Simulation summary

- WTi2IrO8 [Cmm2, no. 35], 15 GPa: PBEsol+DMFT linear specific heat coefficient γ 7.15 mJ/(mol K²)
- Sc4Se3S [R-3m]: r2SCAN, quasi-harmonic to first order, at constant pressure, with the electrons' part, if any r2SCAN isobaric heat capacity at 300 K 193.6 J/(mol K)
- MnFeB [P4/mbm, no. 127], 1/1 superlattice: PBEsol+DMFT linear specific heat coefficient γ 18.891 mJ/(mol K²)
- Ba2Pt4AuSn3 [P-4m2]: r2SCAN E_above_hull 41 meV/atom, crystal binding energy relative to isolated atoms 4.77 eV/atom, DOS at the Fermi level 0.49 per eV per atom, unrenormalized Sommerfeld coefficient γ0 11.4 mJ/(mol K²), volumetric mass density 11.14 g/cm3, formation energy E_f calculated with spin–orbit coupling (SOC) -0.733 eV/atom
- Ca3GaAl3 [C2/m, no. 12]: r2SCAN E_above_hull 56 meV/atom, crystal binding energy relative to isolated atoms 3.18 eV/atom, DOS at the Fermi level 0.52 per eV per atom, unrenormalized Sommerfeld coefficient γ0 8.54 mJ/(mol K²), volumetric mass density 2.53 g/cm3
- In2SnO5 [Cmcm, no. 63]: r2SCAN phonon contribution to the entropy (T = 50 K) 11.2 J/(mol K), phonon contribution to the entropy (T = 100 K) 43.2 J/(mol K), phonon contribution to the entropy (T = 200 K) 110.4 J/(mol K), phonon contribution to the entropy (T = 298 K) 166.4 J/(mol K), phonon contribution to the entropy (T = 600 K) 287.2 J/(mol K), phonon contribution to the entropy (T = 1000 K) 384.8 J/(mol K)
- beta-CuB4O7: r2SCAN phonon contribution to the entropy (T = 50 K) 2 J/(mol K), phonon contribution to the entropy (T = 100 K) 14 J/(mol K), phonon contribution to the entropy (T = 200 K) 54 J/(mol K), phonon contribution to the entropy (T = 298 K) 102 J/(mol K), phonon contribution to the entropy (T = 600 K) 239 J/(mol K), phonon contribution to the entropy (T = 1000 K) 371 J/(mol K)
- Ca2NiPtN [P4/mmm, no. 123]: r2SCAN E_above_hull 45 meV/atom, crystal binding energy relative to isolated atoms 4.66 eV/atom, DOS at the Fermi level 0.07 per eV per atom, unrenormalized Sommerfeld coefficient γ0 0.80 mJ/(mol K²), volumetric mass density 6.67 g/cm3, formation energy E_f calculated with spin–orbit coupling (SOC) -0.766 eV/atom
- CsSc10Hf4Te24 [C2/m, no. 12], element: Cs: a learned potential, harmonic, on a structure that the potential relaxed and DFT didn't first phononic band gap edge ratio from a machine-learned interatomic potential (upper/lower, 1 when there is no gap) 1.06, zero-point vibrational energy (ZPVE) from a machine-learning interatomic potential 23.0 meV/atom, MLIP vibrational entropy S_vib at 298 K 1630 J/(mol K), average vibrational frequency of Cs from a machine-learning potential 45 1/cm
- K2Cu2Br7 [C2/m]: r2SCAN+rVV10 E_above_hull 74 meV/atom, crystal binding energy relative to isolated atoms 2.75 eV/atom, DOS at the Fermi level 0.41 per eV per atom, unrenormalized Sommerfeld coefficient γ0 10.6 mJ/(mol K²), volumetric mass density 4.18 g/cm3
- Zr4Zn3 [P6/mmm]: r2SCAN E_above_hull 19 meV/atom, crystal binding energy relative to isolated atoms 4.14 eV/atom, DOS at the Fermi level 0.87 per eV per atom, unrenormalized Sommerfeld coefficient γ0 14.42 mJ/(mol K²), volumetric mass density 7.07 g/cm3
- C4H3KN2O4 [C2/c, no. 15]: r2SCAN+rVV10 phonon contribution to the entropy (T = 50 K) 28 J/(mol K), phonon contribution to the entropy (T = 100 K) 74 J/(mol K), phonon contribution to the entropy (T = 200 K) 151 J/(mol K), phonon contribution to the entropy (T = 298 K) 213 J/(mol K), phonon contribution to the entropy (T = 600 K) 360 J/(mol K), phonon contribution to the entropy (T = 1000 K) 498 J/(mol K)
- TaPd9Al2 [P4/mmm, no. 123]: r2SCAN E_above_hull 8 meV/atom, crystal binding energy relative to isolated atoms 4.94 eV/atom, DOS at the Fermi level 0.35 per eV per atom, unrenormalized Sommerfeld coefficient γ0 10.0 mJ/(mol K²), volumetric mass density 11.18 g/cm3, formation energy E_f calculated with spin–orbit coupling (SOC) -0.605 eV/atom
- TaPd [P4/nmm], -0.8% uniaxial strain along [100]: PBEsol+DMFT linear specific heat coefficient γ 2.402 mJ/(mol K²)
- Ni3Pd3Pt2 [Immm, no. 71]: r2SCAN E_above_hull 68 meV/atom, crystal binding energy relative to isolated atoms 4.71 eV/atom, DOS at the Fermi level 1.23 per eV per atom, unrenormalized Sommerfeld coefficient γ0 23.28 mJ/(mol K²), volumetric mass density 13.5 g/cm3, formation energy E_f calculated with spin–orbit coupling (SOC) -0.007 eV/atom
- Nb5Mo4Cu [P4/mmm, no. 123]: r2SCAN E_above_hull 50 meV/atom, crystal binding energy relative to isolated atoms 5.92 eV/atom, DOS at the Fermi level 0.75 per eV per atom, unrenormalized Sommerfeld coefficient γ0 17.6 mJ/(mol K²), volumetric mass density 9.26 g/cm3